Calculations on TbOs2Si2 [I4/mmm] with DFT-r2SCAN (remark: 4f levels left out) yield an energy above hull of 0.0 meV/atom, a states at Fermi level of 0.50 per eV per atom, an unenhanced Sommerfeld coefficient of 5.90 mJ/(mol K²), a density of 11.84 g/cm³ and a formation energy with spin-orbit coupling of -0.796 eV/atom.

With DFT-r2SCAN, we obtain for tetragonal Fe$_{3}$Rh$_{12}$Ga [P4/mmm, tetragonal] an energy above hull of 47 meV/atom, a cohesive energy of 5.29 eV/atom, a states at Fermi level of 0.82 per eV per atom, an unenhanced Sommerfeld coefficient of 31.0 mJ/(mol K²) and a density of 11.29 g/cm³.

Calculations on a film, in (001) orientation, of ScNbGe (~7 Å thick, indexed on the ordered crystal's axes) with PBEsol+DMFT yield an electronic heat capacity coefficient γ of 6.927 mJ/(mol K²).

With r2SCAN, harmonic, we obtain for tetragonal Al$_{2}$GeS [I-42d, tetragonal] a ratio of the lowest phonon gap's upper edge to its lower (1 if there is no gap) by r2SCAN of 1.11, a zero-point energy by r2SCAN of 45.7 meV per atom and a vibrational entropy at 298 K by r2SCAN of 103.2 J/(mol K).

Calculations on monoclinic Pt$_{11}$Al$_{5}$ [P2/m, monoclinic] with DFT-r2SCAN yield an energy above hull of 6 meV/atom, a cohesive energy of 5.88 eV/atom, a states at Fermi level of 0.35 per eV per atom, an unenhanced Sommerfeld coefficient of 13.1 mJ/(mol K²), a density of 16.17 g/cm³ and a formation energy with spin-orbit coupling of -0.826 eV/atom.

Calculations on LuNi5 [P6/mmm] (+2% uniaxial strain along [0001]) with PBEsol+DMFT yield an electronic heat capacity coefficient γ of 40.878 mJ/(mol K²).

Calculations on tetragonal HfTiNbN$_{3}$ [I4mm, tetragonal] (at 4.5 gigapascals) with PBEsol+DMFT yield an electronic heat capacity coefficient γ of 5.268 mJ/(mol K²).

Calculations on tetragonal Al$_{4}$PAs$_{3}$ [I-42m, tetragonal] with PET-OMAD-S (machine-learned potential) yield a lowest optical phonon at the zone centre (negative if imaginary) of 94.12 cm⁻¹, a mean linear thermal expansion coefficient at 300 K of 3.054 10⁻⁶/K, a mean Grüneisen parameter at 300 K of 0.399, a heat capacity at constant pressure at 300 K of 174.72 J/(mol K) and an entropy at 298.15 K of 214.08 J/(mol K).

With DFT-r2SCAN, we obtain for Ca3AlN3 [P21/c] a vibrational entropy (50 K) of 6.3 J/(mol K), a vibrational entropy (100 K) of 29.4 J/(mol K), a vibrational entropy (200 K) of 86.8 J/(mol K), a vibrational entropy (298 K) of 136.5 J/(mol K), a vibrational entropy (600 K) of 242.9 J/(mol K) and a vibrational entropy (1000 K) of 329.0 J/(mol K).

With DFT-r2SCAN, we obtain for tetragonal Mg$_{2}$ZrIn$_{4}$Sn [I4/mmm, tetragonal] an energy above hull of 140 meV/atom, a cohesive energy of 2.88 eV/atom, a states at Fermi level of 0.52 per eV per atom, an unenhanced Sommerfeld coefficient of 9.68 mJ/(mol K²), a density of 6.46 g/cm³ and a formation energy with spin-orbit coupling of -0.136 eV/atom.

With DFT-r2SCAN, we obtain for orthorhombic V$_{2}$Pd$_{3}$Pt [Pmm2, orthorhombic] an energy above hull of 11 meV/atom, a cohesive energy of 4.95 eV/atom, a states at Fermi level of 0.59 per eV per atom, an unenhanced Sommerfeld coefficient of 8.40 mJ/(mol K²), a density of 11.81 g/cm³ and a formation energy with spin-orbit coupling of -0.395 eV/atom.

With DFT-PBEsol, we obtain for rhombohedral BaIn$_{2}$P$_{2}$ [R-3m, rhombohedral] a lowest optical phonon at the zone centre (negative if imaginary) of 57.16 cm⁻¹, a mean linear thermal expansion coefficient at 300 K of 10.24 10⁻⁶/K, a thermal expansion coefficient across the c axis at 300 K of 8.566 10⁻⁶/K, a thermal expansion coefficient along the c axis at 300 K of 13.57 10⁻⁶/K, a mean Grüneisen parameter at 300 K of 1.143 and a heat capacity at constant pressure at 300 K of 118.50 J/(mol K).

With DFT-r2SCAN, we obtain for tetragonal TaMo$_{4}$Si$_{3}$ [I4/mcm, tetragonal] an energy above hull of 57 meV/atom, a cohesive energy of 5.97 eV/atom, a states at Fermi level of 0.59 per eV per atom, an unenhanced Sommerfeld coefficient of 11.12 mJ/(mol K²), a density of 9.26 g/cm³ and a formation energy with spin-orbit coupling of -0.409 eV/atom.

Calculations on melt-quenched amorphous C:H (81 at.% C and 19 at.% H, 3.125 g/cc) with r2SCAN+rVV10 (remark: a learned potential made the glass; the glass is under strong stress) yield a vibrational entropy at 300 K of 0.344 k_B per atom and a zero-point energy of 212 meV/atom.

Calculations on BaAl2TeO6 [C2/c] with DFT-r2SCAN yield an isochoric heat capacity (50 K) of 33 J/(mol K), an isochoric heat capacity (100 K) of 78 J/(mol K), an isochoric heat capacity (200 K) of 145 J/(mol K), an isochoric heat capacity (298 K) of 183 J/(mol K), an isochoric heat capacity (600 K) of 227 J/(mol K) and an isochoric heat capacity (1000 K) of 241 J/(mol K).

Calculations on orthorhombic Y$_{2}$AgGe [Amm2, orthorhombic] with DFT-r2SCAN yield an energy above hull of 59 meV/atom, a cohesive energy of 4.41 eV/atom, a states at Fermi level of 0.45 per eV per atom, an unenhanced Sommerfeld coefficient of 4.24 mJ/(mol K²) and a density of 6.16 g/cm³.